First-principles data

| Formula | Symmetry | Functional | Result |
|---|---|---|---|
| Mn4Pd5Ag | Pmmm | r²SCAN | per-atom electron population of the occupied Mn(3d) states 5.4; band center ε_3d − EF of occupied Mn states -3.41 eV; per-atom electron population of the occupied Pd(4d) states 9.4; band center ε_4d − EF of occupied Pd states -3.13 eV; per-atom electron population of the occupied Ag(4d) states 9.8; band center ε_4d − EF of occupied Ag states -4.45 eV |
| TbPd2Ge | Pnma | r²SCAN | per-atom electron population of the occupied Tb(5d) states 2.0; band center ε_5d − EF of occupied Tb states -2.85 eV; per-atom electron population of the occupied Pd(4d) states 9.3; band center ε_4d − EF of occupied Pd states -3.55 eV; per-atom electron population of the occupied Ge(4s) states 1.3; band center ε_4s − EF of occupied Ge states -9.45 eV |
| CrMoO4F | P4/nmm | r²SCAN+U | per-atom electron population of the occupied Cr(3d) states 3.9; barycentre of the filled part of the Cr 3d band referenced to the valence band edge Ev -2.47 eV; per-atom electron population of the occupied Mo(4d) states 3.4; barycentre of the filled part of the Mo 4d band referenced to the valence band edge Ev -4.72 eV; per-atom electron population of the occupied O(2p) states 4.8; barycentre of the filled part of the O 2p band referenced to the valence band edge Ev -3.15 eV |
| Sr2Ir3ZnGa4 | P-4m2 | r²SCAN | per-atom electron population of the occupied Ir(5d) states 8.3; band center ε_5d − EF of occupied Ir states -2.45 eV; per-atom electron population of the occupied Zn(3d) states 9.9; band center ε_3d − EF of occupied Zn states -7.71 eV; per-atom electron population of the occupied Ga(4s) states 1.3; band center ε_4s − EF of occupied Ga states -6.86 eV |
| C14H20N2NaO2P | Cc | r²SCAN+rVV10 | per-atom electron population of the occupied N(2p) states 3.9; barycentre of the filled part of the N 2p band referenced to the valence band edge Ev -3.05 eV; per-atom electron population of the occupied H(1s) states 0.7; barycentre of the filled part of the H 1s band referenced to the valence band edge Ev -5.48 eV |
| NbVCu | P21/m | r²SCAN | per-atom electron population of the occupied Nb(4d) states 4.5; band center ε_4d − EF of occupied Nb states -2.23 eV; per-atom electron population of the occupied V(3d) states 3.9; band center ε_3d − EF of occupied V states -1.45 eV; per-atom electron population of the occupied Cu(3d) states 9.6; band center ε_3d − EF of occupied Cu states -3.52 eV |
| ZrNbGe | Pnma | r²SCAN | per-atom electron population of the occupied Zr(4d) states 3.0; band center ε_4d − EF of occupied Zr states -1.74 eV; per-atom electron population of the occupied Nb(4d) states 4.3; band center ε_4d − EF of occupied Nb states -1.74 eV; per-atom electron population of the occupied Ge(4s) states 1.3; band center ε_4s − EF of occupied Ge states -8.95 eV |
| Sc4C2SbS | P-6m2 | r²SCAN | per-atom electron population of the occupied Sb(5p) states 3.6; band center ε_5p − EF of occupied Sb states -3.06 eV; per-atom electron population of the occupied S(3p) states 4.8; band center ε_3p − EF of occupied S states -4.24 eV |
| La3Zn3Ge | Imm2 | r²SCAN | per-atom electron population of the occupied Ge(4s) states 1.5; band center ε_4s − EF of occupied Ge states -8.40 eV; per-atom electron population of the occupied Ge(4p) states 3.4; band center ε_4p − EF of occupied Ge states -2.18 eV |
| ZnMnZrS4 | Imma | r²SCAN | per-atom electron population of the occupied Zn(3d) states 10; band center ε_3d − EF of occupied Zn states -7.28 eV; per-atom electron population of the occupied Mn(3d) states 5.3; band center ε_3d − EF of occupied Mn states -2.93 eV; per-atom electron population of the occupied Zr(4d) states 2.5; per-atom electron population of the occupied S(3p) states 4.9 |
| La2Cu2O5 | P42/m | r²SCAN+U | per-atom electron population of the occupied O(2p) states 4.9; barycentre of the filled part of the O 2p band referenced to the valence band edge Ev -2.49 eV |
| La4CoC | P2/m | r²SCAN+rVV10 | per-atom electron population of the occupied C(2p) states 3.0; band center ε_2p − EF of occupied C states -2.03 eV |